DFT results

| compound | symmetry | theory | remark | result | observed |
|---|---|---|---|---|---|
| CdI2-type MnI₂ | - | revPBE | it relaxed far from the starting structure | ΔE_f -0.50 eV atom⁻¹ | formation enthalpy -59 kcal/mol (298 K) |
| LiZrIrNi | #216 | HSE06 hybrid DFT | - | density of states N(E) averaged over approximately E_F ± 0.2 eV 0.209 states/eV per atom; average Fermi velocity 4.173 10⁵ m/s; elastic stiffness coefficient c11 146.8 GPa; elastic stiffness coefficient c12 148.8 GPa; elastic stiffness coefficient c44 58.94 GPa | - |
| C₁₆H₁₅Br₃S₂ | #2 | r2SCAN with spin–orbit coupling | - | energy separation of the spin-split valence bands 0.00 meV; linear spin-splitting coefficient for holes 0.00 eV Å; spin splitting of the conduction band 0.00 meV; spin-splitting strength α in the conduction band 0.00 eV Å | - |
| Hf5ZrC4N2 | C2/m | DFT (PBEsol) | - | V/N 12.0 Å^3/atom | - |